According to r2SCAN meta-GGA, LaAu4Ga4 (P4_2/nmc, no. 137) has a unit cell volume of 352.8 Å³ and a number of atoms in the cell of 18.

According to PET-OMat-S (machine-learned potential), Mg5SSe4 (R3m, no. 160) has a cell volume V (hexagonal axes) of 785.1 Å³, a number of formula units Z of 3 and a volume per atom of 26.17 Å³.

According to PET-OMat-S+D3(BJ) (machine-learned potential), Mg2CaI6 (C2/m, no. 12) has a conventional cell volume (18 atoms) of 642.1 Å³.

According to DFT (PBE), Gd2O2Se (P-3m1) has a unit-cell volume of 91.37 Å³, a number of formula units Z of 1 and a volume per atom of 18.27 Å³.

According to MACE-MPA-0 (machine-learned potential), Ta2Ti3CN4 (P3m1, no. 156) has a volume of the conventional unit cell (Z = 1) of 104.6 Å³ and a volume per atom of 10.46 Å³.

According to r2SCAN meta-GGA, CaY2SnC (P4/mmm) has a cell volume V of 118.8 Å³, a number of atoms in the cell of 5 and a volume per atom of 23.76 Å³.

According to r2SCAN+D3(BJ), Cd2Hg2SSe3 (P3m1, no. 156) has a cell volume V of 222.9 Å³, a number of formula units Z of 1 and a volume per atom of 27.86 Å³.

At the DFT (PBEsol) level, NbO2 (I4_1/a, no. 88) shows a cell volume (Z = 16) of 553.4 Å³ and a volume per atom of 11.53 Å³.

According to PET-OMAD-S (machine-learned potential), Si5CGe4 (I-4m2, no. 119) has a unit cell volume (Z = 2) of 370.9 Å³ and a volume per atom of 18.55 Å³.

At the r2SCAN meta-GGA level, Ba2PI (R-3m, no. 166) shows a cell volume (hexagonal axes) of 489.7 Å³ and a number of atoms in the cell of 12.

According to r2SCAN meta-GGA, CaFe2As2 (I4/mmm, no. 139) has a volume of the unit cell (10 atoms) of 185.8 Å³ and a volume per atom of 18.58 Å³.

At the SevenNet-0 (machine-learned potential) level, TiGe3O8 (Pmmm) shows a unit cell volume of 120.2 Å³, a number of atoms in the cell of 12 and a volume per atom of 10.01 Å³.

According to r2SCAN meta-GGA, AuIr2S4 (Fd-3m, no. 227) has a unit-cell volume (56 atoms) of 1021 Å³.

At the SOGGA level, Zr3PdNi3P4 (Pm, no. 6) shows a volume of the conventional unit cell (11 atoms) of 162.2 Å³.

At the DFT (PBEsol) level, CoAl (R-3m, no. 166) shows a cell volume V (hexagonal axes, 6 atoms) of 72.15 Å³.

According to DFT (PBEsol), monoclinic H2CdO2 has a conventional cell volume of 196.4 Å³ and a number of formula units Z of 4.

At the r2SCAN meta-GGA level, AlSi2C2N (Cmc2_1, no. 36) shows a unit-cell volume of 249.1 Å³ and a number of atoms in the cell of 24.

At the DFT (PBEsol) level, BaPdAgZn (R3m, no. 160) shows a unit cell volume (hexagonal axes, Z = 3) of 286.2 Å³.

At the PET-OMAD-S (machine-learned potential) level, GaAl2NSb2 (Imm2, no. 44) shows a unit cell volume (12 atoms) of 256.4 Å³.

At the r2SCAN+rVV10 level, KGe3As3 (Pnma, no. 62) shows a unit cell volume of 708.7 Å³ and a number of atoms in the cell of 28.

According to r2SCAN+D3, SiH4 (I-42m, no. 121) has a cell volume (Z = 2) of 132.3 Å³.

At the PET-MAD-S 1.6 (machine-learned potential) level, LuReNiAl (F-43m) shows a unit cell volume of 250.4 Å³ and a number of formula units Z of 4.

At the DFT (PBEsol) level, PbZn2O3 (Immm) shows a unit cell volume (12 atoms) of 149.6 Å³.

According to PET-OMat-S (machine-learned potential), B1 ScN has a unit cell volume of 92.22 Å³ and a number of atoms in the cell of 8.